Simulation summary

When Ga4 Ru2 Sc3 (#12) is calculated with r2SCAN meta-GGA, the Vzz(Ru) is 9.72 ×10²¹ V/m², the ηQ(Ru) is 0.46, the absolute value of the nuclear quadrupole coupling constant of ruthenium is 108 MHz and the max. NQR freq. (Ru) is 31.2 MHz. When a phosphorus-on-selenium substitution in Ge1 Pt1 Se1 (#29) (Δμ at the growth limit of lowest defect ΔHf) is calculated with r2SCAN with HSE06 band edges, the formation energy at the VBM for charge state 0 is 1.00 eV and the formation energy at the VBM for charge state -1 is 1.00 eV. When NaC6 (P-6m2) is calculated with r2SCAN meta-GGA, the B0 is 110 GPa. When FeRu5Al4 (P4/mmm) is calculated with r2SCAN meta-GGA, the volume per atom is 13.2 A^3/atom. We ran r2SCAN meta-GGA on Ni6 Zn6 Zr1 (#71) and found that its mean net atomic charge of Zr from Bader analysis is 1.67 e, its mean net atomic charge of Ni from Bader analysis is -0.37 e and its mean net atomic charge of Zn from Bader analysis is 0.09 e. When Rh2PdGa2 (P4/mbm) is calculated with r2SCAN meta-GGA, the CIE L* is 83, the CIELAB a* is -3, the colour coordinate b* is 10 and the C* (CIELAB color) is 11. We ran r2SCAN meta-GGA on Ag1 F6 Rb1 Tc1 (#163) and found that its local magnetic moment on Tc is 1.73 μB and its local magnetic moment on F is 0.07 μB. We ran DFT (PBEsol) on C1 Hf3 Si1 (#63) and found that its volume per atom is 16.1 A^3/atom. When Ba1 Cd2 Ge2 Li2 (#166) is calculated with r2SCAN meta-GGA, the absorptive part of the interband relative permittivity at 0.5 eV is 7.8, the absorptive part of the interband relative permittivity at 0.75 eV is 11, the absorptive part of the interband relative permittivity at 1 eV is 12, the absorptive part of the interband relative permittivity at 1.25 eV is 12, the absorptive part of the interband relative permittivity at 1.5 eV is 14 and the absorptive part of the interband relative permittivity at 2 eV is 16. We ran HSE06 with spin–orbit coupling on Hf2 Ni4 Sb4 Ti1 (#121) and found that its intrinsic Seebeck coefficient at 600 K with DOS scattering is 100 uV/K and its intrinsic Seebeck coefficient at 900 K with DOS scattering is 41 uV/K. When Al1 Ca2 Pt2 Sn3 (#8) is calculated with r2SCAN meta-GGA, the σ_abs/V for a small spherical nanoparticle in water at λ = 400–700 nm is 15 μm²/μm³ and the σ_abs/V for a small spherical nanoparticle in water at λ = 700–1350 nm is 6.1 μm²/μm³. When AuSbTe (C2/c) (at 300 K) is calculated with r2SCAN+rVV10, the third- to second-order force ratio F3/F2 in percent at classical thermal displacements is 21, the percentage contribution of four-phonon processes to the scattering of heat-carrying phonons is 12 and the percentage of lattice thermal conductivity from wave-like tunnelling is 3. We ran HSE06 hybrid DFT on LaNiSi2 (R-3m) and found that its formation energy from the elements is -0.84 eV/atom. When TeSe2 (C2) is calculated with r2SCAN+rVV10, the computed minimum direct band gap is 0.834 eV. We ran r2SCAN meta-GGA on F8 Np1 Pu2 (#12) and found that its spontaneous magnetization is 1.15 T and its spin polarization at the Fermi level is 100 %. We ran HSE06 hybrid DFT on Ge1 Se4 Sn1 Sr2 (#10) and found that its ε_inf is 8.42, its refr. index is 2.90, its birefringence δ is 0.301, its sub-bandgap reflectance is 0.238 and its optical polarizability is 37.8 Å³ per formula unit. We ran r2SCAN meta-GGA on Ge1 Te3 (#123) (remark: doubtful) and found that its electronic DOS in a window of about ±0.2 eV centered on the Fermi energy is 0.377 states/eV per atom and its average band velocity magnitude at EF is 11.27 10⁵ m/s. We ran r2SCAN meta-GGA on Ac3 N4 Np1 (#31) and found that its computed band gap is 0.00 eV. We ran r2SCAN+rVV10 shifted to the HSE06 gap on SnBr4·5H2O (C2/c) and found that its nb(589 nm) is 1.77, its refractive index at 589 nm at 42° to the c axis is 1.80 and its refractive index n at 26° from [100] (λ = 589 nm) is 1.85. We ran r2SCAN meta-GGA on Cu2BeSnS4 (I-42m) (at 300 K) and found that its median free path ℓ of the phonons that carry heat is 130 nm, its median group speed of heat-conducting phonon modes is 2.7 km/s and its κ-weighted median phonon relaxation time is 41 ps. When Bi1 O4 Sc1 (#65) ((010) plane strained biaxially by +0.5%) is calculated with HSE06 hybrid DFT, the onset energy of strong light absorption (abs. coeff. 10/μm) is 3.533 eV, the reflectivity at 589 nm is 14.20 %, the index of refraction at 589 nm is 2.209, the extinction coefficient k at 589 nm is 0.005, the index of refraction at 193 nm is 2.158 and the extinction coefficient k at 193 nm is 0.440. When Cs2MnRhS4 (C2/c) is calculated with r2SCAN+rVV10, the electron density-of-states effective mass is 2.2 m_e, the effective density of states at the conduction band edge at room temperature is 7.9e+19 cm^-3, the energy offset of the next same-spin conduction band is 0.04 eV, the effective mass of a hole (m*h) is 7.0 m_e, the m*_DOS,h is 6.6 m_e and the effective valence band density of states (300 K) is 4.2e+20 cm^-3. When Ag1 Ba1 P1 S4 (#82) is calculated with r2SCAN+rVV10, the E_above_hull is 140 meV atom⁻¹, the cohesive energy of the solid is 3.93 eV/atom and the theoretical density is 3.42 g cm⁻³. We ran HSE06 hybrid DFT on Pb4Sn3WO13 (R3m) and found that its computed direct gap Eg^dir is 2.96 eV, its computed band gap with SOC is 2.17 eV and its computed lowest direct bandgap including spin-orbit interaction is 2.83 eV.